r2SCAN meta-GGA run on La8NiGa2 (space group #12) finished: formation energy = -0.31 eV per atom
r2SCAN+rVV10 run on Mn2HfSe6 (space group C2/m), at 600 K finished: a-axis lattice thermal conductivity = 1.2 W m-1 K-1, lattice thermal conductivity κl in the b direction = 5.8 W m-1 K-1, lattice part of the thermal conductivity along c = 2.0 W m-1 K-1
r2SCAN meta-GGA run on RbNa4Br5 (space group #12) finished: bandgap (r2SCAN, SOC not included) = 4.88 eV
B3PW91 run on Mn2Cl2BrI (space group Cm), spins up-up-down finished: largest local magnetic moment (spin contribution) = 4.555 μB, energy relative to the solution from a ferromagnetic initial guess = -1.347 meV per Mn atom
r2SCAN meta-GGA run on CePt2In7 (space group #139) finished: calculated band gap in the presence of spin-orbit coupling = 0.00 eV; vs measured: band gap = 0 eV (a metal, no gap)
r2SCAN+rVV10 run on film of CaIn2P2(10-10) [P6_3/mmc] on GeTe(100) [Fm-3m] finished: work of separation W_sep = 0.464 J/m^2, smallest cross-interface atomic separation = 2.93 Å, interfacial dipole = -0.247 eV
r2SCAN meta-GGA run on LaCuO3 (space group #40), at 300 K finished: phonon thermal conductivity = 9.9 W m-1 K-1, κ_lat without phonon-isotope scattering = 9.9 W m-1 K-1, polycrystalline lattice thermal conductivity (100 nm grain size) = 5.3 W m-1 K-1, lattice component of thermal diffusivity = 4.2 mm²/s, CV/V = 2.36 MJ/(m³ K), Cv-weighted anharmonic phonon linewidth as % of frequency = 1.6
r2SCAN+rVV10 run on Hf5ZrRh4Cu2 (space group #139) finished: formation energy = -0.62 eV per atom
r2SCAN+U run on Mg2FeAsO6 (space group #146), at 600 K finished: 3rd-order/2nd-order force ratio in percent for thermal displacements with classical statistics = 19, 4ph percentage of the scattering rate of heat-carrying modes = 7, Wigner coherence term as a percentage of total κL = 12
r2SCAN meta-GGA run on O as an interstitial at the interface of C54-TiSi2(311) on Si(111), 0.43×10¹⁴ per cm² (remark: an idealized interface; this method failed its lab check) finished: change in n-type Schottky barrier height (doped − undoped) = -0.02 eV
r2SCAN+rVV10 with the gap of HSE06, with independent particles run on Al2SnTe (space group #122) finished: highest principal refractive index n_max (λ → ∞) = 3.32, Wemple–DiDomenico oscillator energy = 3.5 eV
r2SCAN meta-GGA run on Ti3Ru2Sn3 (space group #189), 99Ru Mössbauer parameters finished: chemical isomer shift of Ru relative to ruthenium metal = -0.16 mm/s, Mössbauer quadrupole coupling of ruthenium = 0.19 mm/s, Vzz(Ru) = 2.40 ×10²¹ V/m², EFG asymmetry parameter η at the Ru site = 0.00